Formula & Symmetry & Method & Remark & Result \\
\hline
As & I41/amd & DFT-PBE & - & cell volume V (4 atoms) 81.12 Å³; volume per atom 20.28 Å³ \\
TiAlN₂ & R3̄m, No. 166 & MACE-MPA-0 (machine-learned potential) & - & cell volume V (hexagonal axes, 12 atoms) 109.1 Å³ \\
TiTaRuCu & F-43m & PET-OMAD-S (machine-learned potential) & - & cell volume V 235.2 Å³; number of formula units Z 4 \\
BaMg₂Sb₂ & P3̄m1, No. 164 & DFT-r2SCAN & - & cell volume V 162.8 Å³; number of atoms in the cell 5; volume per atom 32.57 Å³ \\
SnIn & C2/m, No. 12 & DFT-PBEsol & - & cell volume V (4 atoms) 104.4 Å³ \\
PbHgTe2 & Pnma & r2SCAN+rVV10 & - & cell volume V (Z = 4) 546.4 Å³ \\
α-molybdenum disilicide & I4/mmm, No. 139 & CHGNet 0.3.0 (machine-learned potential) & - & cell volume V 81.54 Å³; number of formula units Z 2; volume per atom 13.59 Å³ \\
Rb₂HgSnTe₄ & I4̄2m, No. 121 & r2SCAN+rVV10 & - & cell volume V 576.3 Å³; number of atoms in the cell 16; volume per atom 36.02 Å³ \\
stibnite Sb2S3 & Pnma & rev-vdW-DF2 & - & cell volume V (20 atoms) 484.7 Å³ \\
Rb₃CuC₄ & P6₃/mmc, No. 194 & DFT-r2SCAN & - & cell volume V (16 atoms) 429.6 Å³ \\
gallium sesquisulfide (Ga₂S₃) & Fddd, No. 70 & PET-OMAD-S (machine-learned potential) & - & cell volume V (80 atoms) 1493 Å³ \\
C15H12AgF3N4O3S & P-1 & r2SCAN+rVV10 & - & cell volume V 856.4 Å³; number of atoms in the cell 78; volume per atom 10.98 Å³ \\
Ca₂Ta₂O₆F & Fd3̄m, No. 227 & r2SCAN+rVV10 & - & cell volume V (Z = 8) 1092 Å³ \\
WHfO4 & Imm2 & DFT-r2SCAN & - & cell volume V 236.7 Å³; number of atoms in the cell 12; volume per atom 19.72 Å³ \\
Cu₃Ge₂Sb₅ & P4/mmm, No. 123 & r2SCAN+rVV10 & - & cell volume V 227.7 Å³; number of formula units Z 1 \\
MgHg₂Se₃ & Cmc2₁, No. 36 & BLYP & - & cell volume V 752.2 Å³; number of atoms in the cell 24 \\
CaInSb & R3m, No. 160 & PET-OMAD-S (machine-learned potential) & - & cell volume V (hexagonal axes, Z = 3) 274.1 Å³; volume per atom 30.46 Å³ \\
Nb₃MoRu₂ & P4/mmm, No. 123 & DFT-HSE06 & - & cell volume V 95.33 Å³; number of formula units Z 1 \\
VSn2S6 & C2/m & rVV10 & - & cell volume V 395.1 Å³; number of atoms in the cell 18 \\
SrGeN2 & P21/c & DFT-PBE & - & cell volume V (16 atoms) 250.2 Å³ \\
LaRh₂Si₂P & I4/mmm, No. 139 & DFT (LDA) & - & cell volume V (12 atoms) 222.2 Å³; volume per atom 18.51 Å³ \\
hafnium orthosilicate (HfSiO₄) & F4̄3m, No. 216 & AM05 & - & cell volume V (Z = 4) 554.6 Å³ \\
HfMnSb₂ & P3̄m1, No. 164 & DFT-r2SCAN & - & cell volume V (Z = 1) 93.72 Å³ \\
Cr5MnRh6 & Cmmm & DFT-r2SCAN & - & cell volume V 326.6 Å³; number of atoms in the cell 24 \\
Ta4FeCu & P4/mcc & DFT-r2SCAN & - & cell volume V (Z = 2) 190.0 Å³ \\
NaLi₃H₄Se₄ & C2, No. 5 & DFT-r2SCAN & - & cell volume V 473.2 Å³; number of atoms in the cell 24 \\
LaCoGe & P4/nmm, No. 129 & DFT-PBEsol & doubtful: it relaxed to a cell whose proportions differ from the given one's by over 8% & cell volume V (Z = 2) 118.8 Å³ \\
Ru₂Zn₂P & P4/mbm, No. 127 & DFT-r2SCAN & - & cell volume V (Z = 2) 144.0 Å³ \\
zincblende SiGe & F4̄3m, No. 216 & DFT-PBEsol & - & cell volume V 170.0 Å³; number of formula units Z 4; volume per atom 21.26 Å³ \\
kesterite AgCuZnSnSe₄ & - & r2SCAN+rVV10 & - & cell volume V (16 atoms) 388.5 Å³ \\
HgTe & P3221 & PET-OMat-S (machine-learned potential) & - & cell volume V (Z = 3) 202.8 Å³ \\
CuMgTeSe3O10 & P1 & r2SCAN+rVV10 & - & cell volume V 216.8 Å³; number of atoms in the cell 16; volume per atom 13.55 Å³ \\